Formula, Space group, Case, Method, Remark, Result, experiment
tetragonal La2Rh4IrSb3, P-4m2, -, DFT-r2SCAN, -, volumetric mass density 9.84 g/cm³, -
ScRh18Zn10B8, P4/mbm, -, DFT-r2SCAN, -, volumetric mass density 9.65 g/cm³; energy above the convex hull of competing phases 51 meV/atom; cohesive energy (E_coh) 4.98 eV atom⁻¹; density of states at the Fermi level 0.23 per eV per atom, -
amorphous W68Mo32 (at.%), -, -, DFT-r2SCAN, a learned potential made the glass, gravimetric density 15.788 g/cm³; average number of nearest neighbors per atom 12.912; average bond distance 2.889 Å; ΔEf 0.403 eV atom⁻¹, -
cubic Li5AlHF7, P2_13, -, DFT-r2SCAN, -, volumetric mass density 2.44 g/cm³; energy above the convex hull of competing phases 31 meV/atom; cohesive energy (E_coh) 4.42 eV atom⁻¹, -
trigonal Al2Sb2Te5, P-3m1, -, vdW-DF-cx, -, volumetric mass density 6.09 g/cm³; energy above the convex hull of competing phases 86 meV/atom; density of states at the Fermi level 0.43 per eV per atom, -
tetragonal CuCrTeO6, P4_2nm, -, DFT-r2SCAN, -, volumetric mass density 6.07 g/cm³, -
tetragonal La2TiIr4P3, P-4m2, -, DFT-r2SCAN, -, volumetric mass density 11.4 g/cm³, -
tetragonal Fe3AlSiGe, P4/mmm, 1 + 1 superlattice, DFT-r2SCAN, -, volumetric mass density 7.425 g/cm³; mean distance to the closest neighbouring atom 2.397 Å; unit-cell edge length a 3.967 Å; cell parameter along the c axis 8.392 Å; avg. distance from Si to its 8 NNs 2.404 Å; avg. distance from Ge to its 8 NNs 2.404 Å, -
trigonal La2Be31Si2, P-3, -, DFT-r2SCAN, -, volumetric mass density 2.89 g/cm³; cohesive energy (E_coh) 3.94 eV atom⁻¹; density of states at the Fermi level 0.155 per eV per atom, -
hexagonal Zr6AlTe2, P-62m, -, DFT-PBEsol, -, volumetric mass density 7.15 g/cm³; energy above the convex hull of competing phases 12 meV/atom; density of states at the Fermi level 0.90 per eV per atom, -
orthorhombic CaFeN3, Pmma, -, DFT-r2SCAN, -, volumetric mass density 3.33 g/cm³, -
amorphous Ge28Se38S34 (at.%), -, -, r²SCAN+rVV10, a learned potential made the glass, gravimetric density 3.372 g/cm³; Young's modulus (Y) 13.429 GPa; average number of nearest neighbors per atom 2.557; average bond distance 2.299 Å; ΔEf -0.197 eV atom⁻¹, -
amorphous Sb17Se83 (at.%), -, -, r²SCAN+rVV10, a learned potential made the glass, gravimetric density 4.707 g/cm³; average number of nearest neighbors per atom 2.25; average bond distance 2.502 Å; ΔEf -0.00893 eV atom⁻¹, -
orthorhombic Mg2CoO3, Immm, -, DFT-r2SCAN, not the ground state, volumetric mass density 4.624 g/cm³; mean distance to the closest neighbouring atom 2.078 Å; unit-cell edge length a 2.945 Å; b 4.286 Å; cell parameter along the c axis 8.850 Å; mean distance between the cobalt site and the 6 closest atoms 2.114 Å, -
amorphous Si0.5Ca0.23La0.2Al0.07O0.87N0.51, -, -, r²SCAN+rVV10, a learned potential made the glass, gravimetric density 3.797 g/cm³; Young's modulus (Y) 104.111 GPa; average coordination number of the cations 5.083; average bond distance 2.138 Å; ΔEf -2.550 eV atom⁻¹, -
trigonal CoAl5, P-3m1, -, DFT-PBEsol, -, volumetric mass density 3.648 g/cm³; mean distance to the closest neighbouring atom 2.613 Å; unit-cell edge length a 2.799 Å; cell parameter along the c axis 13.01 Å; mean distance between the cobalt site and the 12 closest atoms 2.613 Å, -
tetragonal RbCu4Se3, P4/mmm, -, r²SCAN+rVV10, -, volumetric mass density 6.09 g/cm³; energy above the convex hull of competing phases 13 meV/atom; cohesive energy (E_coh) 3.63 eV atom⁻¹; density of states at the Fermi level 0.37 per eV per atom, -
orthorhombic CuGeO3, Pmma, -, DFT-r2SCAN, -, volumetric mass density 5.03 g/cm³; energy above the convex hull of competing phases 36 meV/atom; cohesive energy (E_coh) 4.62 eV atom⁻¹, density = 5.1 g/cm³ (300 K)
monoclinic Li2Al2Se3Te, C2, -, DFT-r2SCAN, -, volumetric mass density 3.616 g/cm³; mean distance to the closest neighbouring atom 2.466 Å; unit-cell edge length a 12.42 Å; b 5.950 Å; cell parameter along the c axis 6.067 Å; interaxial angle β in the conventional cell 117.7 °, -
rhombohedral CaPtO3, R-3, -, DFT-r2SCAN, -, volumetric mass density 7.38 g/cm³; cohesive energy (E_coh) 4.97 eV atom⁻¹, -
orthorhombic Mn3Co4Ge, Cmmm, -, DFT-r2SCAN, -, volumetric mass density 8.478 g/cm³; mean distance to the closest neighbouring atom 2.462 Å, -
InAl4P5, R3m, -, DFT-r2SCAN, -, volumetric mass density 2.913 g/cm³; mean distance to the closest neighbouring atom 2.382 Å; unit-cell edge length a 3.931 Å; mean distance between the aluminum site and the 4 closest atoms 2.388 Å, -
tetragonal Ta2NbIrNi2, I4mm, -, DFT-r2SCAN, -, volumetric mass density 14.38 g/cm³; mean distance to the closest neighbouring atom 2.702 Å; unit-cell edge length a 3.969 Å; cell parameter along the c axis 22.41 Å; avg. distance from Nb to its 12 NNs 2.750 Å; avg. distance from Ta to its 12 NNs 2.754 Å, -
tetragonal YNiP2, I-4m2, -, DFT-r2SCAN, -, volumetric mass density 5.25 g/cm³; energy above the convex hull of competing phases 34 meV/atom; cohesive energy (E_coh) 5.04 eV atom⁻¹; density of states at the Fermi level 0.31 per eV per atom, -